Computed values

Formula	Space group	Case	Method	Result
La2NiPt0.5Mn0.5O6	P21/c	disordered solid solution	r²SCAN+U	mean magnitude of ms(Ni) inside atomic spheres 1.66 Bohr magnetons; mean magnitude of ms(Mn) inside atomic spheres 2.76 Bohr magnetons; mean magnitude of ms(Pt) inside atomic spheres 0.06 Bohr magnetons
Zr0.35Mo0.65Se2	R3m	disordered solid solution	r²SCAN+rVV10	mean magnitude of ms(Mo) inside atomic spheres 0.19 Bohr magnetons
LaY0.875V0.125O3	Pnma	disordered solid solution	r²SCAN+U	mean magnitude of ms(V) inside atomic spheres 1.54 Bohr magnetons
SrMo0.5Ge0.5O3	P4/mmm	random alloy	r²SCAN+U	mean magnitude of ms(Mo) inside atomic spheres 1.02 Bohr magnetons
Sr3VMnO7	I4/mmm	disordered solid solution	r²SCAN+U	mean magnitude of ms(V) inside atomic spheres 0.14 Bohr magnetons; mean magnitude of ms(Mn) inside atomic spheres 3.10 Bohr magnetons
Pd0.062Cd0.938Se	P63mc	disordered solid solution	r²SCAN+rVV10	mean magnitude of ms(Pd) inside atomic spheres 0.42 Bohr magnetons